Calculated properties

crystal	symmetry	method	remark	net magnetic moment [μB/formula unit]
Ga3AlN4	Pmn21	hybrid DFT (HSE06)	-	0.00
Al₁₆CuPd₆Sc₆	No. 225	DFT (r2SCAN)	-	0.00
lithium iron arsenide	No. 129	DFT (PBE)	other calculations of this phase find no net moment	1.31
CuCeLaS₄	No. 11	DFT (r2SCAN)	-	0.8